Crystal & Symmetry & Case & Method & Result \\
\hline
BaGeP₂ & I-42d & - & hybrid DFT (HSE06) & computed VBM–CBM gap 1.1 eV \\
magnesium silver germanide (Mg₂AgGe₂) & P4/mbm & - & DFT (r2SCAN) & ΔE_f -0.1 eV/atom \\
Mn2FeAl & Pmmm & - & DFT (r2SCAN) & R(450 nm) 52 %; R(550 nm) 55 %; R(633 nm) 58 %; R(650 nm) 59 % \\
intermetallic PtNi₄ & I4/m & under biaxial strain of +2.4% in the (001) plane, other dimensions fixed & DFT-LDA & magnetic moment 0.6 μB per atom \\